DFT results

Calculations on Co1 Li4 O5 (P63/mmc) with r²SCAN+U yield a volume of the conventional unit cell of 310.0 Å³ and a number of atoms in the cell of 40.
Calculations on Ga1 In2 S1 Te2 (P4mm) with vdW-DF-C09 yield a unit cell volume (6 atoms) of 171.3 Å³.
With LDA, we obtain for 1T-TaSe2 a unit-cell volume (3 atoms) of 61.54 Å³.
Calculations on InAlSb2 (P3m1) with PBEsol yield a volume of the unit cell of 126.5 Å³, a number of atoms in the cell of 4 and a volume per atom of 31.64 Å³.
Calculations on Al1 Co1 Ge1 (P4/nmm) with r2SCAN yield a cell volume V of 87.34 Å³, a number of formula units Z of 2 and a volume per atom of 14.56 Å³.
Calculations on Ca3 Ga4 In2 (P3m1) with r2SCAN yield a cell volume V of 415.4 Å³, a number of formula units Z of 2 and a volume per atom of 23.08 Å³.
With r²SCAN+D3(BJ), we obtain for wurtzite HgS a volume of the conventional unit cell (Z = 2) of 103.1 Å³ and a volume per atom of 25.78 Å³.
With PBEsol, we obtain for Al1 Co2 Mo1 (Fm-3m) (remark: doubtful) a cell volume V of 196.8 Å³, a number of atoms in the cell of 16 and a volume per atom of 12.30 Å³.
With BLYP, we obtain for Al2 As1 In2 P2 Sb1 (Pmm2) a volume of the conventional unit cell of 221.6 Å³, a number of formula units Z of 1 and a volume per atom of 27.70 Å³.
Calculations on Sr2Sn (Pnma) with r2SCAN yield a unit cell volume of 459.6 Å³, a number of formula units Z of 4 and a volume per atom of 38.30 Å³.
Calculations on alpha-SrSiO3 with r2SCAN yield a cell volume of 894.0 Å³ and a number of formula units Z of 12.
Calculations on Al1 Mn2 V1 (P4/mmm) with PBE (remark: doubtful) yield a volume of the conventional unit cell of 49.28 Å³ and a number of formula units Z of 1.
With r2SCAN, we obtain for Ge4 Ir1 Pt1 (I41/amd) a cell volume V (24 atoms) of 422.4 Å³.
Calculations on Ba1 In1 Pd1 Rh1 Sn1 (P4/nmm) with r2SCAN yield a unit cell volume of 241.2 Å³ and a number of atoms in the cell of 10.
With SevenNet-l3i5 (machine-learned potential), we obtain for Fe2 Ni8 Pd1 Pt1 (Pm) a cell volume V of 140.6 Å³, a number of formula units Z of 1 and a volume per atom of 11.72 Å³.
With r²SCAN+U, we obtain for F5 Fe1 In1 (Immm) a cell volume V of 211.4 Å³ and a number of atoms in the cell of 14.
With GFN1-xTB (tight binding), we obtain for Nb (Cccm) (remark: doubtful: it relaxed to a cell whose proportions differ from the given one's by over 8%) a cell volume V of 237.2 Å³ and a number of atoms in the cell of 12.
With PET-OMAD-S (machine-learned potential), we obtain for fluorite-type PtSn2 a unit cell volume of 268.2 Å³ and a number of atoms in the cell of 12.
Calculations on Ru1 Si2 Ti2 (P4/mbm) with PBEsol yield a volume of the conventional unit cell (10 atoms) of 142.8 Å³.
With r2SCAN, we obtain for MgB2C2 (Pnnm) a volume of the unit cell (10 atoms) of 91.73 Å³ and a volume per atom of 9.173 Å³.
Calculations on Ti5Mn2Pd3 (R-3m) with r2SCAN yield a conventional cell volume (hexagonal axes) of 458.1 Å³ and a number of formula units Z of 3.
Calculations on Co2 K1 O5 Y1 (P2/c) with r²SCAN+U yield a cell volume V of 249.3 Å³ and a number of atoms in the cell of 18.
With r2SCAN, we obtain for N2 Re3 V1 (P-6m2) a unit-cell volume of 65.94 Å³, a number of atoms in the cell of 6 and a volume per atom of 10.99 Å³.
With HSE06, we obtain for Mo4 Ta1 (I4/m) a unit-cell volume (10 atoms) of 158.5 Å³ and a volume per atom of 15.85 Å³.